Computed values

Formula & Symmetry & Case & Functional & Calculated band gap [eV] \\
\hline
CuInSn2O6 & R3 & - & DFT (PBEsol) & 0.00 \\
Ca2LaNbO6 & I4/m & - & HISS & 5.23 \\
aluminum orthovanadate & F-43m & - & GW (G0W0@HSE06) & 7.03 \\
calcium chloride iodide & C2/m & - & HSE06+D3(BJ) & 5.14 \\
CaMnGe & P4/nmm & - & GW (G0W0@HSE06) & 0.72 \\
C10H12ClNO3S & P-1 & - & hybrid DFT (HSE06) & 4.80 \\
InBiTe2 & R-3m & - & LDA (VWN) & 0.00 \\
Cu2AuTaTe4 & P-42m & - & HSE06 with spin-orbit coupling & 1.29 \\
Ba4FeOs2O12 & R-3m & - & DFT (r2SCAN) & 0.00 \\
VMnIr2 & Pmm2 & - & DFT (r2SCAN) & 0.00 \\
Ti5NbCu6 & Immm & at the lattice parameters of Ti5NbIr6 & DFT (PBEsol) & 0.00 \\
GeSi17C18 & Pm & - & HSE06+D3 & 3.11 \\
Eu2TeI2 & R-3m & - & hybrid DFT (HSE06) & 1.97 \\
gibbsite alumina trihydrate & P21/c & - & r2SCAN+rVV10 & 5.87 \\
gallium(II) bromide & C2/m & pressurized to 1.5 GPa & DD-PBE0 & 3.81 \\
MgLa4Ag2Zn & R-3m & +0.5% uniaxial strain along [0001] & hybrid DFT (HSE06) & 0.00 \\